DFT results

Au<sub>4</sub>MgSc<sub>2</sub>Sr (space group R-3m)
functional: r²SCAN
distance to the convex hull: 70 meV per atom
cohesion energy: 3.90 eV atom⁻¹
total density of states (TDOS) at E<sub>F</sub>: 0.60 per eV per atom
bare Sommerfeld coefficient: 11.36 mJ/(mol K²)
ρ: 9.39 g cm⁻³
ΔE<sub>f</sub> with SOC: -0.771 eV atom⁻¹